Calculated properties

[DFT-r2SCAN] karrooite (MgTi2O5): vibrational Helmholtz free energy at 50 K = 74 meV per atom, vibrational Helmholtz free energy at 100 K = 74 meV per atom, vibrational Helmholtz free energy at 200 K = 67 meV per atom, vibrational Helmholtz free energy at 298 K = 54 meV per atom, vibrational Helmholtz free energy at 600 K = -20 meV per atom, vibrational Helmholtz free energy at 1000 K = -173 meV per atom
[PBEsol+D3] monoclinic In5P2As2Sb (010) (space group Cm), 4.3 Å thin film (remark: doubtful: it includes the strain energy of another functional's geometry): surface energy σ = 0.6 J/m^2
[DFT-r2SCAN] 211 MAX phase V2AlC: average volume per atom = 12 Å^3/atom
[DFT-r2SCAN] monoclinic Y-Cu-Zn compound Y3CuZn3 (space group C2/m): Y 4d partial density of states at the Fermi level per eV per Y atom = 0.94, Cu 3d partial density of states at the Fermi level per eV per Cu atom = 0.084, Zn 3d partial density of states at the Fermi level per eV per Zn atom = 0.011
[DFT-r2SCAN] hexagonal SrRh6SiSb3 (space group P-6m2): EFG V_zz (Sb) = 11.7 ×10²¹ V/m², quadrupole asymmetry parameter for antimony = 0.68, size of the Sb NMR quadrupolar coupling C_Q = 154 MHz, max. NQR freq. (Sb) = 42.9 MHz
[r2SCAN+rVV10] I4/mmm Ba2SnO4(001) on P63/mmc MoTe2(0001): interfacial work of separation = 0.389 J/m^2, minimum distance across the interface d_min = 3.58 Å, interface dipole potential step ΔV = -0.598 eV
[HSE12s] orthorhombic barium copper oxide BaCuO2 (space group Cmmm), ε_[010] = +1.6%, uniaxial: theoretical band gap = 0.0 eV
[DFT-r2SCAN] orthorhombic Fe-Pd-Pt compound Fe2PdPt (space group Cmmm): ρ × λ (worst axis) = 10.8 ×10⁻¹⁶ Ω m², transport spin polarisation = 41 %
[DFT-r2SCAN] tetragonal niobium oxide NbO2 (space group I41/a), for T = 600 K: lattice component of thermal conductivity (κ_l) = 4.5 W m-1 K-1, phonon thermal conductivity of the isotopically pure crystal = 4.5 W m-1 K-1, lattice thermal conductivity at a grain size of 100 nm = 3.6 W m-1 K-1, phonon thermal diffusivity = 1.4 mm²/s, volumetric heat capacity at constant volume = 3.28 MJ/(m³ K), heat-capacity-weighted phonon–phonon linewidth in per cent of frequency = 4.2
[r2SCAN, for the best-conducting or the mean polarisation] cubic barium bismuth oxide Ba7Bi8O24 (space group Pm-3m): lowest plasmon resonance energy (max-conductivity or avg. polarization) = 1.78 eV
[r2SCAN+rVV10] orthorhombic zirconium tin selenide ZrSn2Se4 (space group Pbam): energy offset between the first and second valence bands = 0.10 eV
[DFT-r2SCAN] tetragonal Ti-Nb-Zn compound Ti3NbZn2 (space group P4/mmm): unscreened intraband plasma energy = 2.66 eV, smallest principal value of unscreened ħω_p = 1.77 eV, lowest bulk plasmon energy = 16.88 eV, α_s (opaque sample) = 42 %, T_vis of a 10 nm film = 20 %, width of the photon-energy range with hyperbolic dispersion = 0.00 eV
[DFT-r2SCAN] monoclinic Y-Zn compound Y5Zn2 (space group C2/c): electron occupation of the 4d subshell per yttrium atom = 2.2, DOS-weighted average of E − E_F over occupied Y 4d states = -1.21 eV, electron occupation of the 3d subshell per zinc atom = 9.9, DOS-weighted average of E − E_F over occupied Zn 3d states = -7.32 eV
[r2SCAN+rVV10] orthorhombic rubidium sodium gallium arsenide Rb2NaGaAs2 (space group Ibam): distance to the convex hull = 0.0 meV per atom, cohesive energy of the solid = 2.63 eV per atom, density = 4.00 g cm⁻³
[DFT-r2SCAN] cubic tantalum platinum carbide Ta4Pt2C (space group Fd-3m): R(450 nm) = 46 %, R(550 nm) = 54 %, R(633 nm) = 54 %, R(650 nm) = 54 %
[r2SCAN+rVV10] Ba14Sn3As12 (space group R3): distance between the nearest tin and arsenic atoms = 2.65 Å, distance between the nearest barium and arsenic atoms = 3.20 Å, distance between the nearest barium and tin atoms = 3.38 Å
[DD-RSH-CAM] Ag2CdGeS4 (space group Pmn21), N on S's site, site 2a at 0 0.38 0.87: (+/0) defect level above the top of the valence band = 0.40 eV, (+/0) defect level below the bottom of the conduction band = 1.88 eV, (0/−) defect level above the top of the valence band = 1.06 eV, (0/−) defect level below the bottom of the conduction band = 1.21 eV
[DFT-HSE06] orthorhombic Mg4ZnSiAl4 (space group Pmmm), 1:1 superlattice: enthalpy of formation = 0.1 eV per atom
[PET-OMAD-S+D3(BJ) (machine-learned potential)] SnBiSe3 (space group R-3): enthalpy of formation = -0.3 eV per atom
[DFT-r2SCAN] Rb4KMg3F12 (space group Im-3m): Curie temperature T_C = 34 K, mean-field critical temperature = 51 K, Curie–Weiss θ = 50 K, width of the magnon spectrum = 564 meV
[MACE-MPA-0 (machine-learned potential)] Li2CaMg3Au6 (space group Cmmm): aggregate shear-wave velocity V_S = 1.319 km s⁻¹, θ_D^el = 166.8 K
[r2SCAN+U] monoclinic nickel gallium vanadium oxide NiGa2VO6 (space group C2/c): elastic modulus c11 = 275 GPa, elastic modulus c12 = 120 GPa, elastic modulus c13 = 118 GPa, elastic modulus c22 = 259 GPa, elastic modulus c23 = 133 GPa, elastic modulus c33 = 322 GPa
[OFR2] tetragonal Ta-Rh-Ru compound TaRh2Ru (space group P4/mmm) (remark: doubtful: it includes the strain energy of another functional's geometry): enthalpy of formation = -0.5 eV per atom
[DFT-r2SCAN] orthorhombic tantalum niobium boride Ta2NbB4 (space group Immm): plasma frequency ω_p = 5.89 eV, Fermi velocity v_F (rms) = 7.42 ×10⁵ m/s, ρλ = 10.9 ×10⁻¹⁶ Ω m², smallest intraband plasma frequency = 5.43 eV, largest principal plasma frequency = 6.50 eV, electrical resistivity times electron mean free path (ρ·λ) for transport along the best axis = 8.84 ×10⁻¹⁶ Ω m²